Calculated properties

When lithium azide (LiN₃) (No. 166) is calculated with SevenNet-l3i5+D3(BJ) (machine-learned potential), the volume per atom is 10.9 Å^3/atom.
We ran r²SCAN on caesium hydroxide (CsOH) (No. 36) and found that its mass per unit volume is 4.47 g/cm^3, its energy above the lowest-energy combination of other phases is -166 meV atom⁻¹ and its cohesion energy is 3.36 eV per atom.